Crystal  Space group  Method  Temperature derivative of thermal pressure in the a direction at 300 K [MPa/K]  Thermal pressure slope ∂P_th/∂T along b at 300 K [MPa/K]  ∂P_c/∂T at constant strain at 300 K [MPa/K]
La3CoAlS7  P63  DFT-r2SCAN  1.9  1.9  1.4
SrIrIn2  Cmcm  DFT-r2SCAN  2.5  2.1  2.6